| Compound | Space group | Functional | Result |
|---|---|---|---|
| Ti2PdN | Cmcm | r²SCAN | number of electrons in occupied 3d states per Ti atom 2.7; barycentre of the filled part of the Ti 3d band referenced to the Fermi energy -2.56 eV; number of electrons in occupied 4d states per Pd atom 9.2; barycentre of the filled part of the Pd 4d band referenced to the Fermi energy -3.45 eV; number of electrons in occupied 2p states per N atom 4.1; barycentre of the filled part of the N 2p band referenced to the Fermi energy -5.55 eV |
| Ba8Au3In2 | Cmmm | r²SCAN | number of electrons in occupied 5p states per Ba atom 6.0; barycentre of the filled part of the Ba 5p band referenced to the Fermi energy -14.48 eV; number of electrons in occupied 5d states per Au atom 9.9; barycentre of the filled part of the Au 5d band referenced to the Fermi energy -4.58 eV; number of electrons in occupied 5s states per In atom 1.7; barycentre of the filled part of the In 5s band referenced to the Fermi energy -4.97 eV |
| Y3IrAu2Zn3 | P-62m | r²SCAN | number of electrons in occupied 3d states per Zn atom 10; barycentre of the filled part of the Zn 3d band referenced to the Fermi energy -7.29 eV |
| filled skutterudite BaRu4As12 | - | r²SCAN | number of electrons in occupied 4p states per As atom 3.3; barycentre of the filled part of the As 4p band referenced to the Fermi energy -3.09 eV |
| CsNa2PS4 | I-42m | r2SCAN+rVV10 | number of electrons in occupied 5p states per Cs atom 6.0; VBM-referenced center of mass of the occupied Cs 5p partial DOS -7.18 eV; number of electrons in occupied 3p states per P atom 2.8; number of electrons in occupied 3p states per S atom 4.9; VBM-referenced center of mass of the occupied S 3p partial DOS -1.62 eV |
| Sc4PI5 | C2/m | r2SCAN+rVV10 | number of electrons in occupied 3d states per Sc atom 2.0; barycentre of the filled part of the Sc 3d band referenced to the Fermi energy -2.71 eV; number of electrons in occupied 3p states per P atom 4.0; barycentre of the filled part of the P 3p band referenced to the Fermi energy -3.91 eV; number of electrons in occupied 5p states per I atom 5.3; barycentre of the filled part of the I 5p band referenced to the Fermi energy -4.80 eV |
| La2Pt4Ga3Bi | P-4m2 | r²SCAN | number of electrons in occupied 4s states per Ga atom 1.2; barycentre of the filled part of the Ga 4s band referenced to the Fermi energy -6.80 eV; number of electrons in occupied 4p states per Ga atom 2.1; barycentre of the filled part of the Ga 4p band referenced to the Fermi energy -3.35 eV; number of electrons in occupied 6s states per Bi atom 1.6; barycentre of the filled part of the Bi 6s band referenced to the Fermi energy -11.60 eV |
| Ni2Au2In | P4/mbm | r²SCAN | number of electrons in occupied 5p states per In atom 2.3; barycentre of the filled part of the In 5p band referenced to the Fermi energy -3.97 eV |